Within DFT (r2SCAN), CePd2Al8 (C2/m) is found to have a convex hull distance ΔE_hull of 0.0 meV/atom, an atomization energy per atom of 4.30 eV per atom, a total density of states (TDOS) at EF of 0.21 per eV per atom, a bare electronic specific heat coefficient γ of 5.5 mJ/(mol K²) and a calculated density of 4.86 g/cm³. The (110) surface of Ru2Pt2NiAl5 (P4/mmm) (8.6 Å thin film) was studied in PBEsol+DMFT, where its linear specific heat coefficient γ equals 10.95 mJ/(mol K²).